Computed values

crystal & symmetry & functional & result \\
\hline
ordered Si0.5Ge0.5 & P6_3mc, no. 186 & GFN1-xTB (tight binding) & unit cell volume (12 atoms) 277.4 Å³; volume per atom 23.11 Å³ \\
NiGeN2 & P6_3/mmc, no. 194 & OFR2 & volume of the conventional unit cell 82.48 Å³; number of formula units Z 2; volume per atom 10.31 Å³ \\